Simulation summary

compound  symmetry  theory  remark  result
rhombohedral GaCo₂Nb₂Sb  R3m  r2SCAN meta-GGA  -  unit cell volume (hexagonal axes) 293.9 Å³; number of formula units Z 3
orthorhombic RuNb₂TiN₄  Pmm2  r2SCAN meta-GGA  -  cell volume (8 atoms) 86.71 Å³; volume per atom 10.84 Å³
rhombohedral BiScY₂O₆  R3  DFT (PBEsol)  -  conventional cell volume (hexagonal axes) 421.8 Å³; number of atoms in the cell 30
trigonal Sn₂Mo₃Ti  P3m1  r2SCAN meta-GGA  -  unit cell volume 1550 Å³; number of formula units Z 13; volume per atom 19.87 Å³
orthorhombic Zn₄HgSe₄Te  Imm2  PET-MAD-S 1.6 (machine-learned potential)  -  cell volume V 501.5 Å³; number of formula units Z 2; volume per atom 25.07 Å³
rhombohedral Sc₂MgO  R3̄m  HSE06 hybrid DFT  -  cell volume (hexagonal axes) 206.3 Å³; number of formula units Z 3
cubic AlGd₃C  Pm3̄m  r2SCAN meta-GGA  -  unit cell volume (5 atoms) 120.5 Å³
BeCd4S5  I-4  PET-MAD-S 1.6+D3(BJ) (machine-learned potential)  -  volume of the conventional unit cell 444.6 Å³; number of formula units Z 2; volume per atom 22.23 Å³
trigonal Th₃LaN₅  P3m1  r2SCAN meta-GGA  -  unit cell volume 163.1 Å³; number of atoms in the cell 9
monoclinic Mo₄BiY₃N₁₂  C2  r2SCAN meta-GGA  -  cell volume 603.9 Å³; number of formula units Z 2
monoclinic Cs₂FrI₃F₆  C2/m  DFT (PBEsol)  -  volume of the conventional unit cell (Z = 2) 644.2 Å³
ScNb2In3  Cmmm  PET-MAD-S 1.6 (machine-learned potential)  -  conventional cell volume 244.0 Å³; number of formula units Z 2
A15 SnV₃  Pm3̄n  r2SCAN meta-GGA  -  cell volume 120.2 Å³; number of atoms in the cell 8
LiSbO2  C2/c  r²SCAN+D4  -  cell volume (16 atoms) 243.5 Å³
orthorhombic SnTiCa₂O₆  Pmm2  rigid-ion Morse (force field)  doubtful  unit cell volume 121.9 Å³; number of atoms in the cell 10; volume per atom 12.19 Å³
orthorhombic NaCN  Pnma  DFT (PBEsol)  -  unit cell volume (Z = 4) 315.1 Å³; volume per atom 26.26 Å³
tetragonal NbSi₂C₃  I4̄m2  r2SCAN meta-GGA  -  unit cell volume (Z = 2) 140.0 Å³
rock-salt AgBr  Fm-3m  r²SCAN+D3(BJ)  -  unit cell volume 190.0 Å³; number of formula units Z 4
tetragonal InCsS₂  I4̄m2  DFT-LDA  -  unit cell volume 218.6 Å³; number of formula units Z 2
tetragonal Ir₅MnV₄  P4/mmm  MACE-MPA-0 (machine-learned potential)  -  unit cell volume 138.7 Å³; number of formula units Z 1
monoclinic SiGe₂N₄  P2₁/m  DFT (PBEsol)  -  volume of the unit cell (Z = 2) 163.8 Å³
orthorhombic Pt₃Rh₃V₂  Pmmm  r2SCAN meta-GGA  -  volume of the unit cell 112.8 Å³; number of atoms in the cell 8
cubic In₂Ni  Fm3̄m  DFT (PBEsol)  -  unit cell volume 230.2 Å³; number of formula units Z 4
monoclinic InSeBr  P2₁/m  vdW-DF3-opt1  -  volume of the conventional unit cell (6 atoms) 166.5 Å³; volume per atom 27.74 Å³
rhombohedral SnPb₃Se₄  R3̄m  PET-OMAD-S (machine-learned potential)  -  unit cell volume (hexagonal axes) 670.1 Å³; number of atoms in the cell 24
Ag2ZnSiSe4  P-3m1  PBE+D3(BJ)  -  conventional cell volume (8 atoms) 178.0 Å³
orthorhombic NbAlO₄  Pnc2  HSE06 hybrid DFT  -  conventional cell volume (Z = 2) 120.3 Å³; volume per atom 10.02 Å³
La3O3(OH)Se  R-3m  optB86b-vdW  -  unit-cell volume (hexagonal axes) 941.8 Å³; number of formula units Z 6
SnGeS4  I41/a  PET-OMat-S+D3(BJ) (machine-learned potential)  -  conventional cell volume 566.4 Å³; number of formula units Z 4
IrNiAg5  Cm  HISS  -  unit cell volume 222.7 Å³; number of formula units Z 2; volume per atom 15.91 Å³
trigonal Mo₂W₂S₃Se₅  P3m1  PBE+D3(BJ)  -  cell volume V 226.1 Å³; number of atoms in the cell 12
rhombohedral Al₃Ga₂Sb₂As₃  R3m  DFT (PBE)  -  cell volume V (hexagonal axes, 30 atoms) 785.2 Å³; volume per atom 26.18 Å³